orthorhombic Co5GeMn6 in Cmmm was studied in r²SCAN, where its cell volume (24 atoms) equals 290.8 Å³.
Within GGA-PBEsol, rhombohedral MgPb3Se4 in R-3m is found to have a cell volume (hexagonal axes) of 633.5 Å³ and a number of formula units Z of 3.
Within r²SCAN, monoclinic Ca2NbO6Rh in P2_1/c is found to have a cell volume (20 atoms) of 234.0 Å³ and a volume per atom of 11.70 Å³.
monoclinic Bi2BrS4Sc in C2/m was studied in r²SCAN, where its cell volume (Z = 2) equals 402.5 Å³ and its volume per atom equals 25.16 Å³.
Within PET-MAD-S 1.6 (machine-learned potential), orthorhombic GaIn2Sb3 in Cmc2_1 is found to have a cell volume (24 atoms) of 789.9 Å³ and a volume per atom of 32.91 Å³.
hexagonal MnNi in P-6m2 was studied in MEAM (force field) (remark: not the ground state), where its cell volume equals 23.46 Å³ and its number of atoms in the cell equals 2.
triclinic C10H4I2O3 in P-1 was studied in r²SCAN+rVV10, where its cell volume equals 500.5 Å³ and its number of atoms in the cell equals 38.
hexagonal N2WZn in P6_3mc was studied in r²SCAN, where its cell volume (Z = 2) equals 84.00 Å³ and its volume per atom equals 10.50 Å³.
tetragonal Be3Cd2Te5 in I-4m2 was studied in MACE-MPA-0 (machine-learned potential), where its cell volume (Z = 2) equals 556.8 Å³.
Within r²SCAN, tetragonal FeHf2PdSb2 in I-42d is found to have a cell volume of 473.2 Å³ and a number of atoms in the cell of 24.
monoclinic BGeNdO5 in P2_1/c was studied in r²SCAN, where its cell volume (32 atoms) equals 380.8 Å³.
orthorhombic CdCs2LiSb2 in Ibam was studied in r²SCAN+rVV10, where its cell volume (24 atoms) equals 857.5 Å³.
monoclinic As5Ga3In3N in Pm was studied in PET-OMat-S (machine-learned potential), where its cell volume (Z = 1) equals 288.8 Å³.
rhombohedral Tl3AsSe3 (thallium arsenic selenide) in R3m was studied in r²SCAN, where its cell volume (hexagonal axes) equals 632.4 Å³, its number of formula units Z equals 3 and its volume per atom equals 30.12 Å³.
tetragonal CsHSe in I4mm was studied in r²SCAN+rVV10, where its cell volume (6 atoms) equals 214.4 Å³.
Within PET-OMAD-S (machine-learned potential), YMg in R-3m is found to have a cell volume (hexagonal axes) of 159.2 Å³, a number of atoms in the cell of 6 and a volume per atom of 26.53 Å³.